Calculated properties

compound & symmetry & case & theory & result \\
\hline
Ca3Mg2Pt3 & P6_3/mcm & - & r2SCAN & principal EFG component V_zz at the Ca site 1.29 ×10²¹ V/m²; Ca quadrupolar asymmetry parameter η_Q 0.97; modulus of the calcium nuclear quadrupole coupling e²Qq/h 1.27 MHz; highest NQR transition frequency for Ca 0.245 MHz; principal EFG component V_zz at the Mg site -0.04 ×10²¹ V/m² \\
ordered LuI0.5Br2.5 & R3m & - & HSE06 & computed band gap 4.85 eV \\
H2PaSb & R-3m & - & r2SCAN & density of states effective mass for electrons 5.7 mₑ; effective density of states in the conduction band at 300 K 3.4e+20 cm⁻³; ΔE to next CB 0.58 eV; m_h 1.5 mₑ; valence band DOS mass 2.4 mₑ; effective density of states in the valence band at 300 K 9.3e+19 cm⁻³ \\
CoFePt2 & P4/mmm & lattice parameters set to MoCoPt2 values & PBEsol & DOS near E_F (about ±0.2 eV) 0.766 states/eV per atom; Fermi velocity averaged over the Fermi surface 3.836 10⁵ m/s; spin polarisation in the vicinity of the Fermi level -44.55 %; largest local spin magnetic moment μ_spin 3.036 Bohr magnetons; magnetocrystalline anisotropy energy (MAE, easy axis positive) 0.854 meV/atom; MAE per unit volume (positive for easy-axis anisotropy) 9.897 MJ/m³ \\